Calculated properties

Formula & Space group & Theory & Result \\
\hline
Sr2TiGeN4 & P4mm & DFT (r2SCAN) & unit cell volume 114.1 Å³; number of atoms in the cell 8; volume per atom 14.26 Å³ \\
WNbCN & P4/mmm & PET-OMat-S (machine-learned potential) & unit cell volume (Z = 1) 43.27 Å³ \\
W2V2STe7 & P3m1 & rev-vdW-DF2 & unit cell volume 290.5 Å³; number of atoms in the cell 12 \\
W2TaMo3 & P2/m & DFT (LDA) & unit cell volume 92.66 Å³; number of atoms in the cell 6; volume per atom 15.44 Å³ \\
In4Al2As3Sb3 & P3m1 & DFT (r2SCAN) & unit cell volume 357.6 Å³; number of atoms in the cell 12 \\
Li$_5$NdB$_{16}$O$_{28}$ & No. 1 & DFT (r2SCAN) & unit cell volume (Z = 1) 483.0 Å³ \\
CdZn4Te5 & P3m1 & r²SCAN+rVV10 & unit cell volume 587.0 Å³; number of formula units Z 2; volume per atom 29.35 Å³ \\
CsInSnI$_4$ & No. 107 & r²SCAN+rVV10 & unit cell volume (Z = 2) 673.5 Å³ \\
ZrTiO4 & Pmc21 & DFT (PBEsol) & unit cell volume (12 atoms) 220.9 Å³ \\
LaPtSbO6 & P-31m & hybrid DFT (HSE06) & unit cell volume 253.1 Å³; number of formula units Z 2 \\
TaRu$_5$ & No. 189 & DFT (r2SCAN) & unit cell volume (6 atoms) 85.14 Å³ \\
V$_3$Ag & No. 221 & PET-MAD-S 1.6 (machine-learned potential) & unit cell volume 57.81 Å³; number of atoms in the cell 4; volume per atom 14.45 Å³ \\
Ga$_3$PAsSb & No. 156 & SevenNet-l3i5 (machine-learned potential) & unit cell volume 146.7 Å³; number of formula units Z 1; volume per atom 24.46 Å³ \\
LaTaSi$_3$ & No. 194 & DFT (r2SCAN) & unit cell volume 193.9 Å³; number of formula units Z 2; volume per atom 19.39 Å³ \\
TeO$_2$ & No. 13 & r²SCAN+rVV10 & unit cell volume 1233 Å³; number of formula units Z 26 \\
MgHg$_2$N$_2$ & No. 140 & DFT (PBE) & unit cell volume (Z = 4) 350.9 Å³ \\
Na$_2$ZnSiSe$_3$S & No. 1 & r²SCAN+rVV10 & unit cell volume 188.5 Å³; number of formula units Z 1 \\
LiC2 & P6/mmm & DFT (PBE) & unit cell volume 20.34 Å³; number of formula units Z 1 \\
Nb2FeRuAs2 & Pm & DFT (r2SCAN) & unit cell volume 391.2 Å³; number of atoms in the cell 24 \\
LaVO4 & I41/a & PET-OMat-S+D3(BJ) (machine-learned potential) & unit cell volume (24 atoms) 324.4 Å³ \\
ReAl2 & P63/mmc & DFT (LDA) & unit cell volume (6 atoms) 94.86 Å³; volume per atom 15.81 Å³ \\
tau-AlMn & P4/mmm & DFT (PBE) & unit cell volume 26.44 Å³; number of formula units Z 1 \\
ordered Ge$_{2.5}$Sn$_{1.5}$C$_3$ & No. 8 & DFT (PBEsol) & unit cell volume (28 atoms) 446.7 Å³; volume per atom 15.95 Å³ \\
triclinic RhBi$_2$ & - & DFT (r2SCAN) & unit cell volume 316.1 Å³; number of formula units Z 4; volume per atom 26.34 Å³ \\